{"formula": "hexagonal Nb₂GaC", "sg": "P6₃/mmc", "xc": "MACE-MPA-0 (machine-learned potential)", "unit-cell volume (Z = 2) [Å³]": 118.2}
{"formula": "Au2Ag3Pd3In2", "sg": "Pm", "xc": "SevenNet-l3i5 (machine-learned potential)", "unit-cell volume [Å³]": 180.8, "number of atoms in the cell": 10}
{"formula": "orthorhombic CsBrF₂", "sg": "Pnnm", "xc": "PET-MAD-S 1.6 (machine-learned potential)", "unit-cell volume [Å³]": 223.3, "number of formula units Z": 2}
{"formula": "tetragonal Hf₄N₃", "sg": "I4/mmm", "xc": "DFT (PBEsol)", "unit-cell volume [Å³]": 182.2, "number of atoms in the cell": 14}